DFT results

monoclinic SrTeF6 (C2/m) by DFT (PBEsol) => unit-cell volume 361.2 Å³, number of atoms in the cell 16, volume per atom 22.57 Å³